{"compound": "V2MoRh", "space_group": "P4/mmm, No. 123", "method": "r2SCAN+SOC", "cell volume V (Z = 1) [Å³]": 55.44}
{"compound": "Cs2GeF6", "space_group": "Fm-3m, No. 225", "method": "GGA-PBE", "unit cell volume (36 atoms) [Å³]": 773.4, "volume per atom [Å³]": 21.48}
{"compound": "WPtSe2Te2", "space_group": "P2/m, No. 10", "method": "rev-vdW-DF2", "unit-cell volume (6 atoms) [Å³]": 145.5, "volume per atom [Å³]": 24.25}
{"compound": "AlBN2", "space_group": "C2/m, No. 12", "method": "vdW-DF-C09", "remark": "doubtful: it relaxed to a cell whose proportions differ from the given one's by over 8%", "unit cell volume (Z = 8) [Å³]": 330.9}
{"compound": "GaAlAs2", "space_group": "R-3m, No. 166", "method": "GFN1-xTB (tight binding)", "cell volume (hexagonal axes) [Å³]": 216.8, "number of formula units Z": 3}
{"compound": "4H-SnS2", "space_group": "P63mc", "method": "optB88-vdW", "volume of the unit cell (6 atoms) [Å³]": 140.9}
{"compound": "Nb5W4Ta", "space_group": "P4/mmm, No. 123", "method": "HSE", "conventional cell volume (10 atoms) [Å³]": 169.1, "volume per atom [Å³]": 16.91}
{"compound": "MgGeO3", "space_group": "R-3c, No. 167", "method": "LDA", "unit-cell volume (hexagonal axes) [Å³]": 314.2, "number of formula units Z": 6}
{"compound": "SiBr2", "space_group": "Cmcm, No. 63", "method": "r2SCAN+rVV10", "cell volume (12 atoms) [Å³]": 393.2}
{"compound": "Cs2SnTeS4", "space_group": "I4/mcm", "method": "r2SCAN+rVV10", "cell volume V (32 atoms) [Å³]": 978.6}
{"compound": "Pb2HfTiO6", "space_group": "R3m", "method": "WC", "unit cell volume (hexagonal axes) [Å³]": 392.9, "number of formula units Z": 3}
{"compound": "Gd(OH)3·H2O", "space_group": "P2_1, No. 4", "method": "r2SCAN+rVV10", "volume of the conventional unit cell (20 atoms) [Å³]": 161.4}